Calculated properties

Q: What does r²SCAN give for the Li_Tl + Tl_Li antisite pair in Li<sub>2</sub>Tl in Cmcm, No. 63 (charge: 0)?
A: The energy to exchange two nearby atoms is 0.60 eV.

Task: estimate the r²SCAN result for the Ho_K + K_Ho antisite pair in KHo(CO<sub>3</sub>)<sub>2</sub> in C2/c, No. 15 (charge: 0).
Answer: energy to exchange two nearby atoms 2.26 eV

Q: What does r²SCAN give for the B_Y + Y_B antisite pair in YB<sub>2</sub>C in Pbam, No. 55 (charge: 0) (remark: ends as another defect, in which an exchanged atom lies far from the site that it was given)?
A: The energy to exchange two nearby atoms is 10.32 eV.

Q: What does r²SCAN give for the Au–V antisite pair in VAu<sub>4</sub> in I4/m, No. 87 (charge: 0)?
A: The energy to exchange two nearby atoms is 0.57 eV.

Q: What does r²SCAN give for the Ba_Ti + Ti_Ba antisite pair in BT4 (BaTi<sub>4</sub>O<sub>9</sub>) in Pmmn, No. 59 (charge: 0) (remark: ends as another defect, in which an exchanged atom lies far from the site that it was given)?
A: The energy to exchange two nearby atoms is 3.01 eV.

Task: estimate the r²SCAN result for the Ac_Sr + Sr_Ac antisite pair in SrAcAl<sub>3</sub>O<sub>7</sub> in Cmm2, No. 35 (charge: 0).
Answer: energy to exchange two nearby atoms 0.13 eV

Q: What does r²SCAN give for the Nb_W + W_Nb antisite pair in Nb<sub>3</sub>WIr<sub>4</sub> in Pmmm, No. 47 (charge: 0)?
A: The energy to exchange two nearby atoms is -0.05 eV.